First-principles data

FeScIrO6 [P-31c, No. 163] was studied in HSE06, where its calculated band gap equals 1.17 eV.

Within MS-B86bl, Pt-site Au in Hf2PtNiSi2 [R3m, No. 160] (1 in 4) is found to have a calculated widest gap near the Fermi level of 0.802 eV and a calculated gap between filled and empty levels of 0.000 eV.

The (11-1) surface plane of clinopyroxene CaZnGe2O6 (terminated by Ge over O, from the bulk band edges) was studied in r2SCAN, where its surface electron affinity equals 3.87 eV.

Within r2SCAN+rVV10, Al(100) [Fm-3m] covered by WC(10-10) [P-6m2] is found to have a work of separation of 4.37 J/m², a shortest distance across of 2.08 Å and a contact potential of 1.22 eV.

palmierite-type barium orthovanadate was studied in r2SCAN+rVV10, where its lattice constant a equals 5.750 Å and its lattice constant c equals 21.286 Å. When it is measured, a = 5.762, c = 21.29 Å (Sr3(PO4)2 type, single crystal, X-ray diffraction).

Within r2SCAN, NaSiON [Pca2_1, No. 29] is found to have a mean electron effective mass of 0.47 electron masses.

Within r2SCAN+rVV10, the Ru(0001)/C49-structured TiSi2(111) interface is found to have a spacing of 1.66 Å.

Within TASK, Zr2WS6 [C2/m] is found to have a density of states within about 0.2 eV of the Fermi level of 0.526 states/eV per atom.

Within r2SCAN+rVV10, Ba2MgAs2 [Cmc2_1, No. 36] (at 600 K) is found to have a frequency below which heat is carried in 100 nm grains (50%) of 39 cm-1 and a frequency below which heat is carried in 100 nm grains (90%) of 96 cm-1.

Within HSE06, the (110) surface of GaTi2V2Se8 [Imm2] (ending in 4 Se over TiV, from the bulk band edges) is found to have a surface ionization energy of 6.02 eV.

MgCoPdO4 [Imma, No. 74] was studied in r2SCAN+U, where its elastic constant (C11) equals 237 GPa, its elastic constant (C12) equals 89.7 GPa, its elastic constant (C13) equals 131 GPa, its elastic constant (C22) equals 285 GPa, its elastic constant (C23) equals 137 GPa and its elastic constant (C33) equals 213 GPa.

Ba vacancy in BaSi7P10 [P1] (in the growth that favours it most) was studied in r2SCAN with HSE06 band edges, where its formation energy with Fermi level at valence band top (charge +4) equals 1.69 eV, its formation energy with Fermi level at valence band top (charge +2) equals 1.06 eV, its formation energy with Fermi level at valence band top (charge 0) equals 2.45 eV, its formation energy with Fermi level at valence band top (charge -1) equals 2.80 eV and its formation energy with Fermi level at valence band top (charge -2) equals 3.51 eV.

ErRhSn [P-62m, No. 189] was studied in r2SCAN, where its permittivity at 633 nm (ε1) equals 9.4 and its permittivity at 633 nm (ε2) equals 14.

Within r2SCAN, Sc3NiRu2 [P4/mmm, No. 123] is found to have a shear modulus of 64.2 GPa, a Young's modulus of 167 GPa, a Poisson ratio of 0.30, a density of 6.82 g/cm³, a hydrostatic bulk modulus of 139 GPa and a universal anisotropy index of 0.42.

Within PBEsol, SrMgAgZn [R3m] is found to have a lowest optical phonon at the zone centre (negative if imaginary) of 77.97 cm⁻¹, a resistivity from phonons at 300 K (in the basal plane) of 11.04 μΩ cm, a resistivity from phonons at 300 K (along c) of 19.94 μΩ cm, an electron-phonon coupling constant λ of 0.344 and an electrons' mean free path at 300 K of 10.65 nm.

Within r2SCAN+U, Ba3CoSb2O9 [P63/mmc] is found to have a bulk modulus of 114 GPa.

SrNi2P4 [Fddd] was studied in r2SCAN, where its vibrational free energy (50 K) equals 45 meV/atom, its vibrational free energy (100 K) equals 43 meV/atom, its vibrational free energy (200 K) equals 30 meV/atom, its vibrational free energy (298 K) equals 7 meV/atom, its vibrational free energy (600 K) equals -102 meV/atom and its vibrational free energy (1000 K) equals -305 meV/atom.

diindium pentatelluride(I) [Cc, No. 9] was studied in r2SCAN and r2SCAN+rVV10, where its highest polar longitudinal frequency equals 204 cm-1.

Sr3FeCu2O6 [C2/m, No. 12] (on the lattice of Ca3FeCu2O6) was studied in r2SCAN, where its lowest optical phonon at the zone centre (negative if imaginary) equals 111.9 cm⁻¹.

potassium 5-azidotetrazolate [P2_1/c, No. 14] was studied in r2SCAN, where its mean Bader charge (K) equals 0.89 e, its mean Bader charge (C) equals 1.52 e and its mean Bader charge (N) equals -0.34 e.

Within HSE06, Cl on O's site in amorphous SrTiO3 (mean over sites) (remark: this method failed its lab check; a learned potential made the glass; the carrier often lies away from the defect) is found to have a transition level above valence band (0/-1) of 4.07 eV, a transition level below conduction band (0/-1) of 0.73 eV, a transition level above valence band (+1/-1) of 3.98 eV and a transition level below conduction band (+1/-1) of 0.83 eV.

CaCr2Se4 [P2/m] (at 600 K) was studied in r2SCAN, where its lattice thermal conductivity within one 100 nm grain (a) equals 2.9 W/(m K), its lattice thermal conductivity within one 100 nm grain (b) equals 3.9 W/(m K) and its lattice thermal conductivity within one 100 nm grain (c) equals 1.8 W/(m K).

Within MACE-MPA-0 (machine-learned potential), Ta3WTi2C6 [P-3m1, No. 164] (+1% uniaxial strain along [11-20], other dimensions held) is found to have an energy relative to the unstrained cell of 1.839 meV/atom and a uniaxial stress, positive in tension of 5.436 GPa.

Cu2Au [I4/mmm, No. 139] was studied in r2SCAN, where its mean Bader charge (Cu) equals 0.22 e and its mean Bader charge (Au) equals -0.45 e.